DFT results

With r2SCAN, we obtain for Ga2Pt4U3 (C2/m) a nearest neighbours (Pt–Ga) of 2.53 Å and a nearest neighbours (U–Pt) of 2.94 Å.

Calculations on Fe2Sc7Te2 (Imm2) with r2SCAN yield a states at Fermi level with spin-orbit coupling of 0.41 per eV per atom.

With r²SCAN+rVV10 with HSE06 band edges, we obtain for Fm-3m SrF2(111) on Fm-3m PbS(111) a valence offset (film less substrate) of -5.44 eV and a conduction offset (film less substrate) of 3.19 eV.

With r²SCAN+U, we obtain for FeMnF5(011) surface (Pnma) (remark: perhaps lowered by a distortion) a surface energy of 0.46 J/m2.

Calculations on C22H36CdN6O10S4 (P-1) with r²SCAN+rVV10 yield a field gradient Vzz (Cd) of 4.45 ×10²¹ V/m² and a field gradient's asymmetry (Cd) of 0.09.

Calculations on WVLi2O6 (P1) with r²SCAN+U yield an electron mass (at 8° from [11−1]) of 2.4 m_e, an electron mass (at 5° from [1−1−1]) of 2.8 m_e and an electron mass (at 13° from [1−11]) of 5.1 m_e.

Calculations on plutonium diselenide (P4/nmm) with r2SCAN yield an energy of formation of -1.65 eV/atom.

Calculations on amorphous (SiO2)0.543(TiO2)0.272(La2O3)0.087(SrO)0.098 with r2SCAN (remark: a learned potential made the glass) yield a static dielectric constant of 11.2.

With r2SCAN, we obtain for HgBaF4 (C2/c) a mean Bader basin volume (Ba) of 23.8 Å³, a mean Bader basin volume (Hg) of 19.8 Å³ and a mean Bader basin volume (F) of 15.7 Å³.

With r2SCAN, we obtain for EuSn3 (Pm-3m) a sizes of spin moments (with spin-orbit coupling, Eu) of 6.79 μB.

Calculations on CaZn4Ge2 (P2/m) with r2SCAN yield a reflectance (450 nm) of 62 %, a reflectance (550 nm) of 59 %, a reflectance (633 nm) of 54 % and a reflectance (650 nm) of 53 %.

Calculations on RuScSi(11-21) surface (P-62m) (terminated by RuSi over Sc) with r2SCAN yield a work function of 4.21 eV.

Calculations on La2MgTiO6 (P21/c) with HSE06 yield a theoretical band gap of 5.01 eV.

With r2SCAN, we obtain for Al2ZnSr8 (C2/m) an elastic constant (C11) of 27.7 GPa, an elastic constant (C12) of 13.3 GPa, an elastic constant (C13) of 9.5 GPa, an elastic constant (C22) of 37.9 GPa, an elastic constant (C23) of 14.5 GPa and an elastic constant (C33) of 30.5 GPa.

With r²SCAN+rVV10, we obtain for In24ReAs7Se24 (P1) (remark: the magnetic order is undecided) a net moment of 0.04 μB/atom.

Calculations on ordered In2STe1.5Se0.5 (P1) (-2% (010) biaxial strain) with HSE06 yield a theoretical smallest direct gap of 1.825 eV, an energy relative to the unstrained cell of 2.759 meV/atom and a mean in-plane stress, positive in tension of -0.684 GPa.

With r2SCAN, we obtain for Ag2TeS (C2) a permittivity at 633 nm (ε1) of -2.1 and a permittivity at 633 nm (ε2) of 11.

Calculations on Sn6MgLa (P4/mmm) with r2SCAN yield a plasma frequency of 5.72 eV, a rms Fermi velocity of 8.19 ×10⁵ m/s, a resistivity times mean free path of 13.3 ×10⁻¹⁶ Ω m², a lowest plasma frequency of 5.55 eV, a highest plasma frequency of 6.06 eV and a resistivity times mean free path along best axis of 11.5 ×10⁻¹⁶ Ω m².

With r²SCAN + SOC, we obtain for electrons as charge carriers in Ca(SCN)2·2H2O (Pnma) a Seebeck coefficient at 900 K (doping 1e+18 per cm³) of -798 μV/K, a Seebeck coefficient at 900 K (doping 1e+19 per cm³) of -599 μV/K, a Seebeck coefficient at 900 K (doping 1e+20 per cm³) of -401 μV/K and a Seebeck coefficient at 900 K (doping 1e+21 per cm³) of -207 μV/K.

Calculations on SnCd2S4 (I-4) with r²SCAN+rVV10 yield an energy above hull of 40 meV/atom, a cohesive energy of 3.27 eV/atom, a density of 4.46 g/cm³ and a formation energy with spin-orbit coupling of -0.629 eV/atom.

Calculations on GaNiFe6N2 (Fm-3m) with r2SCAN yield an electrons per atom (filled shells, Fe 3d) of 6.6, a band centre from the Fermi level (filled shells, Fe 3d) of -2.83 eV, an electrons per atom (filled shells, Ni 3d) of 8.8, a band centre from the Fermi level (filled shells, Ni 3d) of -1.98 eV, an electrons per atom (filled shells, Ga 4s) of 1.3 and a band centre from the Fermi level (filled shells, Ga 4s) of -7.95 eV.

With r2SCAN, we obtain for MoZn2SrN4 (Pc) a net moment of 0.00 μB/atom.

Calculations on Al2Ru3Si (Cmmm) with r2SCAN yield a density of states within about 0.2 eV of the Fermi level of 0.560 states/eV per atom.

Calculations on FeVSb (F-43m) with r2SCAN yield a shear modulus of 44 GPa and a Young's modulus of 108 GPa.